Simulation summary

| crystal | method | remark | result |
|---|---|---|---|
| cubic TbHg(110) on cubic RuSi(110) | r²SCAN+rVV10 | this method failed a lab check: work of separation | work of separation 3.11 J/m² |
| I41md NbP(103) on F-43m BeSe(110) | r²SCAN+rVV10 | this method failed a lab check: work of separation | work of separation 0.61 J/m² |
| Pnma TaVO5(100) on R3m GeTe(11-20) | r²SCAN+rVV10 | - | work of separation 0.28 J/m²; shortest distance across 1.96 Å |
| hexagonal Nb<sub>4</sub>AlC<sub>3</sub>(0001) on orthorhombic InPO<sub>4</sub>(112) | r²SCAN+rVV10 | this method failed a lab check: work of separation | work of separation 2.51 J/m² |
| wurtz-stannite AgCd<sub>2</sub>GaS<sub>4</sub>(010) on orthorhombic Ag<sub>3</sub>PSe<sub>4</sub>(010) | r²SCAN+rVV10 | - | work of separation 0.69 J/m²; shortest distance across 2.50 Å; interface dipole 0.34 eV |
| body-centered cubic Li(100) on L12 NbRh<sub>3</sub>(100) | r²SCAN+rVV10 | - | work of separation 2.77 J/m²; shortest distance across 2.52 Å; contact potential -1.54 eV |
| cubic TaC(100) on rock-salt NbN(100) | r²SCAN+rVV10 | - | work of separation 3.42 J/m²; shortest distance across 2.20 Å; contact potential 0.34 eV |
| rhombohedral AlF<sub>3</sub>(01-12) on monoclinic ScTaO<sub>4</sub>(010) | r²SCAN+rVV10 | - | work of separation 1.11 J/m²; shortest distance across 1.91 Å; interface dipole 2.54 eV |
| tetragonal AlInAs<sub>2</sub>(001) [zincblende (100)] on chalcopyrite-type ZnSnSb<sub>2</sub>(100) | r²SCAN+rVV10 | - | work of separation 0.78 J/m²; shortest distance across 2.52 Å; interface dipole -0.43 eV |
| orthorhombic ZrTe<sub>5</sub>(021) on orthorhombic Ge<sub>2</sub>ON<sub>2</sub>(100) | r²SCAN+rVV10 | this method failed a lab check: work of separation | work of separation 1.00 J/m² |
| Fm-3m Ar(100) on Fm-3m NaF(100) | r²SCAN+rVV10 | - | work of separation 0.131 J/m²; shortest distance across 3.34 Å; interface dipole -0.105 eV |
| tetragonal CuBSe<sub>2</sub>(101) on t-HfO<sub>2</sub>(100) | r²SCAN+rVV10 | - | work of separation 0.83 J/m²; shortest distance across 1.94 Å; interface dipole 1.00 eV |